compound; method; remark; result
tetragonal AlInP2(100) [zincblende (110)] on top of cubic gallium arsenide (110); r2SCAN+rVV10; -; "work of separation W_sep 1.97 J/m2; d_min (film–substrate) 2.36 Å; interface dipole potential 0.0432 eV"
P63/mmc Tb(0001) on P63mc ZnO(10-10); r2SCAN+rVV10; this method failed a lab check: work of separation; work of separation W_sep 2.89 J/m2
cubic niobium carbide (100) on top of fcc aluminum(100); r2SCAN+rVV10; -; "work of separation W_sep 1.63 J/m2; d_min (film–substrate) 2.23 Å; V_CPD -0.644 eV"
tetragonal lithium cyanamide (101) on top of tetragonal lanthanum oxyfluoride (101); r2SCAN+rVV10; -; "work of separation W_sep 0.756 J/m2; d_min (film–substrate) 1.85 Å; interface dipole potential -0.0989 eV"
cubic magnesium germanide (111) on top of orthorhombic Ag3PSe4(010); r2SCAN+rVV10; -; "work of separation W_sep 0.74 J/m2; d_min (film–substrate) 2.49 Å; interface dipole potential -1.47 eV"
rock-salt terbium monotelluride (100) on top of cubic lead titanate (100); r2SCAN+rVV10; this method failed a lab check: work of separation; work of separation W_sep 2.52 J/m2
monoclinic CuAl(10-1) on top of hexagonal magnesium(10-10); r2SCAN+rVV10; -; "work of separation W_sep 1.79 J/m2; d_min (film–substrate) 2.56 Å; V_CPD 0.934 eV"
triclinic In4Sn3O12(001) on top of rhombohedral KLaTe2(0001); r2SCAN+rVV10; -; "work of separation W_sep 0.82 J/m2; d_min (film–substrate) 2.49 Å; interface dipole potential 3.22 eV"
Aea2 Si2CN4(100) on F-43m TiCoSb(110); r2SCAN+rVV10; -; "work of separation W_sep 1.59 J/m2; d_min (film–substrate) 1.97 Å; interface dipole potential 0.841 eV"
hexagonal SrPd5(11-21) on top of rhombohedral MgPdF6(01-12); r2SCAN+rVV10; this method failed a lab check: work of separation; work of separation W_sep 2.85 J/m2
tetragonal CuMnAs(001) on top of half-Heusler LiAlGe(100); r2SCAN+rVV10; this method failed a lab check: work of separation; work of separation W_sep 2.32 J/m2
double-layer MgIn2Se4; r2SCAN+rVV10; this method failed a lab check: work of separation; ideal work of separation 0.252 J/m2